{"compound": "TiBi", "space_group": "P4/nmm", "method": "r2SCAN+rVV10", "mean atoms-in-molecules (AIM) basin volume for Ti [Å3]": 13.9, "mean atoms-in-molecules (AIM) basin volume for Bi [Å3]": 34.5}